PET-OMAD-S (machine-learned potential) run on NaLiSrBr4 in Cm finished: minimum optical phonon frequency ω_min at the Γ point (imaginary modes negative) = 26.72 cm⁻¹